Simulation summary

At the DFT-r2SCAN level, monoclinic LiFeF₄ (#5) shows a density of 3.71 g/cm³, an energy above competing phases of 14 meV/atom and a cohesive energy of 4.42 eV/atom.
According to r2SCAN+rVV10, Li2CaGe2 (I4/mmm) has a density of 3.34 g/cm³, a cohesive energy of 3.23 eV/atom and a states at Fermi level of 0.256 per eV per atom.
At the DFT-r2SCAN level, monoclinic BaMnP₂ (#11) shows a density of 4.52 g/cm³, an energy above competing phases of 89 meV/atom, a cohesive energy of 3.95 eV/atom and a states at Fermi level of 0.07 per eV per atom.
According to r2SCAN+rVV10, rhombohedral rubidium azide (#166) has a density of 2.32 g/cm³, an energy above competing phases of 50 meV/atom and a cohesive energy of 3.99 eV/atom. In experiments on RbN3 (I4/mcm), the density is 2.79 g/cm³.
According to DFT-PBE, trigonal Tl₃GaCl₅ (#150) has a density of 4.82 g/cm³ and a cohesive energy of 2.80 eV/atom.
At the DFT-r2SCAN level, C15 HfCo₂ shows a density of 12.04 g/cm³, a cohesive energy of 5.55 eV/atom and a states at Fermi level of 0.43 per eV per atom.
According to DFT-PBE, trigonal beryllium silicon nitride (#156) has a density of 3.55 g/cm³, an energy above competing phases of 317 meV/atom and a cohesive energy of 5.59 eV/atom. In experiments on BeSiN2 (wurtzite, P63mc), the density is 3.24 g/cm³ (calculated from lattice parameters, X-ray).
According to r2SCAN+rVV10, monoclinic RbAuSe₃ (#15) has a density of 5.83 g/cm³, an energy above competing phases of 33 meV/atom and a cohesive energy of 3.07 eV/atom.
According to DFT-PBEsol, triclinic Y₄Zr₃O₁₂ (#2) has a density of 5.51 g/cm³.
At the DFT-r2SCAN level, cubic LiMg₂In (#225) shows a density of 3.44 g/cm³, an energy above competing phases of 8 meV/atom, a cohesive energy of 2.06 eV/atom and a states at Fermi level of 0.25 per eV per atom.
According to r2SCAN+rVV10, monoclinic Cs₂BaHg₂F₄ (#12) has a density of 5.90 g/cm³, an energy above competing phases of 177 meV/atom and a cohesive energy of 3.49 eV/atom.
According to DFT-r2SCAN, RbBeSb (P63/mmc) has a density of 4.01 g/cm³, an energy above competing phases of 51 meV/atom and a cohesive energy of 2.70 eV/atom.
At the DFT-PBEsol level, cubic MgZr₃N (#221) shows a density of 5.76 g/cm³ and a states at Fermi level of 0.46 per eV per atom.
According to r2SCAN+rVV10, tetragonal Tl₂GeSiTe₄ (#121) has a density of 6.77 g/cm³, a cohesive energy of 3.14 eV/atom and a states at Fermi level of 0.063 per eV per atom.
At the r2SCAN+rVV10 level, α-germanium telluride (nonmagnetic calculation) shows a density of 6.12 g/cm³ and a cohesive energy of 3.33 eV/atom. Experimentally, GeTe (R3m) has a density of 6.14 g/cm³ and a cohesive energy of 589 kJ/mol (heats of formation).
According to DFT-r2SCAN, Hf3Rh4 (R-3) has a density of 13.51 g/cm³, an energy above competing phases of 11 meV/atom, a cohesive energy of 6.77 eV/atom and a states at Fermi level of 0.59 per eV per atom.
At the r2SCAN+D4 level, (SeS7)2(I2) (P-1) shows a density of 2.63 g/cm³ and an energy above competing phases of 27 meV/atom.
According to DFT-r2SCAN, monoclinic Rb₃AlF₆ (#12) has a density of 3.81 g/cm³ and a cohesive energy of 4.52 eV/atom.
According to DFT-r2SCAN, LaCrSe3 (Pnma) has a density of 6.02 g/cm³ and a cohesive energy of 4.56 eV/atom.
According to DFT-r2SCAN, cubic Ac₃Cu₃Sb₄ (#220) has a density of 8.62 g/cm³, an energy above competing phases of 23 meV/atom and a cohesive energy of 4.15 eV/atom.
According to r2SCAN+rVV10, M-yttrium tantalate has a density of 7.61 g/cm³, an energy above competing phases of -68 meV/atom and a cohesive energy of 7.63 eV/atom. As measured, YTaO4 (phase not stated) has a density of 7.5 g/cm³ (Nb-activated phosphor).
At the DFT-r2SCAN level, rhombohedral copper monosulfide (#166) shows a density of 4.72 g/cm³, a cohesive energy of 3.71 eV/atom and a states at Fermi level of 0.582 per eV per atom. As measured, CuS (P63/mmc) has a cohesive energy of 670.2 kJ/mol (298 K). As measured, CuS (covellite, P63/mmc) has a density of 4.7 g/cm³ (specific gravity).
According to DFT-PBE, SrTaAsO6 (P312) has a density of 5.81 g/cm³, an energy above competing phases of 55 meV/atom and a cohesive energy of 5.83 eV/atom.
At the r2SCAN+rVV10 level, SrBi2O4 (C2/m) shows a density of 7.61 g/cm³, an energy above competing phases of -24 meV/atom and a cohesive energy of 4.54 eV/atom. In experiments on it, the density is 7.392 g/cm³ (from XRD lattice parameters).
According to DFT-PBEsol, tetragonal NiCoSi₂ (#123) has a density of 6.775 g/cm³, a mean distance to the nearest neighbour of 2.393 Å, a lattice constant a of 2.772 Å, a lattice constant c of 5.543 Å and a mean distance from the Ni site to its 14 nearest neighbours of 2.569 Å.
According to DFT-r2SCAN, hexagonal LaIr₃Zn₂ (#191) has a density of 13.46 g/cm³, a cohesive energy of 5.22 eV/atom and a states at Fermi level of 0.64 per eV per atom.
According to r2SCAN+U, orthorhombic MnFeSiO₄ (#74) has a density of 4.70 g/cm³. Experimentally, MnFeSiO4 (olivine, Pnma) has a density of 4.249 g/cm³ (298 K, X-ray diffraction).
At the DFT-r2SCAN level, monoclinic Na₅Fe₆Ge₂As₄ (#8) shows a density of 4.42 g/cm³, a cohesive energy of 3.33 eV/atom and a states at Fermi level of 0.212 per eV per atom.
According to r2SCAN+D4, monoclinic Ag₂Ga₃Cl₁₃ (#8) has a density of 2.91 g/cm³.
According to DFT-r2SCAN, tetragonal NbGeSb (#129) has a density of 8.31 g/cm³, a cohesive energy of 4.66 eV/atom and a states at Fermi level of 0.234 per eV per atom.
According to DFT-r2SCAN, tetragonal K₅Nb(CN)₈ (#82) has a density of 2.15 g/cm³, an energy above competing phases of 141 meV/atom and a cohesive energy of 5.33 eV/atom.
At the r2SCAN+rVV10 level, orthorhombic samarium tantalate (#36) shows a density of 8.40 g/cm³. Measurements on SmTaO4 (C2/c) find a density of 8.55 g/cm³ (X-ray diffraction).